First-principles data

| crystal | symmetry | case | method | remark | result |
|---|---|---|---|---|---|
| m-zirconium oxide | - | Zr monovacancy complexed with Ti at the Zr position | r2SCAN | some electrons of Ti_Zr–v_Zr(-5) may be the host's own; Ti_Zr–v_Zr(-5) may not be converged; Ti_Zr–v_Zr can rearrange into a lower defect | E(−4/−5) - E_VBM 4.28 eV |
| MgZr2Pt | P4mm, #99 | - | PBEsol | - | average DOS within approximately ±0.2 eV of the Fermi level 0.510 states/eV per atom; avg. Fermi velocity vF 4.875 10⁵ m/s; Voigt–Reuss–Hill shear modulus 48.40 GPa; VRH Young's modulus 124.8 GPa; C11 165.0 GPa; C12 79.64 GPa |
| BaCaZnSb2 | Cmc2_1, #36 | - | r2SCAN with spin–orbit coupling | - | r²SCAN bandgap including SOC 0.22 eV |
| V6WPt | I4/mmm | - | HSE06 | - | calculated bandgap energy 0.00 eV |
| Ag3IrF7 | Cm, #8 | - | PBEsol+U | - | longitudinal e_max 0.50 C/m²; magnitude of the hydrostatic piezoelectric strain constant 6.0 pC/N; largest electromechanical coupling k_t² 4.7 %; max. e31,f (clamped film) 0.42 C/m²; maximum energy harvesting figure of merit 2.1 GPa |
| Hf2AlN MAX phase | P63/mmc | - | r2SCAN | - | absorption cross section per particle volume (C_abs/V) for a small sphere immersed in water, 400 to 700 nm 12 μm²/μm³; absorption cross section per particle volume (C_abs/V) for a small sphere immersed in water, 700 to 1350 nm 6.0 μm²/μm³ |
| VPt3 on c-BN(001) | - | - | r2SCAN with HSE06 band edges | this method failed its lab check | electron Schottky barrier 3.31 eV; hole Schottky barrier 2.48 eV |
| cubic yttrium(III) oxide | Ia-3, #206 | Mn at the Y position, Wyckoff 8a (0, 0, 0), at the chemical potential limit that most favors the defect | r2SCAN with HSE06 band edges | - | defect formation energy at the valence band maximum (q = -1) 4.33 eV; defect formation energy at the valence band maximum (q = -2) 10.02 eV |